| crystal | symmetry | method | 5d-projected electron count per La site in the occupied bands | centroid of the occupied La 5d PDOS (E_F = 0) [eV] | 4f-projected electron count per La site in the occupied bands | centroid of the occupied La 4f PDOS (E_F = 0) [eV] | 4d-projected electron count per Zr site in the occupied bands | centroid of the occupied Zr 4d PDOS (E_F = 0) [eV] |
|---|---|---|---|---|---|---|---|---|
| La2ZrPt4Ga3 | P-4m2 | DFT (r2SCAN) | 2.0 | -2.64 | 0.2 | -2.17 | 2.9 | -2.63 |